We ran r2SCAN+rVV10 with HSE06 band edges on O substituting for Bi in Ca6Bi2AsP (P21/c) and found that its transition level above valence band (+1/0) is 1.04 eV and its transition level below conduction band (+1/0) is 0.32 eV.
We ran r2SCAN with HSE06 band edges on F substituting for Te in Cu2Ga2TeS3 (C2) and found that its transition level above valence band (+1/-1) is 1.23 eV and its transition level below conduction band (+1/-1) is 0.54 eV.
When Mg substituting for Cu in CuHg2AlTe4 (Pmn21) is calculated with r2SCAN+rVV10 with HSE06 band edges, the transition level above valence band (+1/0) is 1.01 eV and the transition level below conduction band (+1/0) is 0.01 eV.
When a Ca antisite on the Al site in Ca2Al2O5 (dicalcium aluminate) (Ima2) (site 4a: 0 0 0.49) is calculated with r2SCAN with HSE06 band edges (remark: further charges may be stable), the transition level above valence band (0/-1) is 1.16 eV and the transition level below conduction band (0/-1) is 4.14 eV.
We ran r2SCAN with HSE06 band edges on a Si self-interstitial in thortveitite (scandium disilicate) (C2/m) (remark: further charges may be stable) and found that its transition level above valence band (+4/+2) is 3.19 eV, its transition level below conduction band (+4/+2) is 3.20 eV, its transition level above valence band (+2/+1) is 4.12 eV, its transition level below conduction band (+2/+1) is 2.26 eV, its transition level above valence band (+1/0) is 4.42 eV and its transition level below conduction band (+1/0) is 1.97 eV.
We ran HSE06 hybrid DFT on a complex of O in an interstitial position and Ge substituting for Si in 4H-silicon carbide (P63mc) and found that its transition level above valence band (+1/0) is 0.26 eV, its transition level below conduction band (+1/0) is 2.88 eV, its transition level above valence band (0/-2) is 2.50 eV and its transition level below conduction band (0/-2) is 0.64 eV.
We ran HSE06 hybrid DFT on a complex of O in an interstitial position and a substitutional N impurity in diamond-cubic germanium and found that its transition level above valence band (+1/0) is 0.22 eV, its transition level below conduction band (+1/0) is 0.53 eV, its transition level above valence band (0/-1) is 0.35 eV and its transition level below conduction band (0/-1) is 0.39 eV.
When Re on W's site in WMoS4 (Cmm2) is calculated with r2SCAN+rVV10 with HSE06 band edges (remark: further charges may be stable), the transition level above valence band (+1/-1) is 1.22 eV and the transition level below conduction band (+1/-1) is 0.31 eV.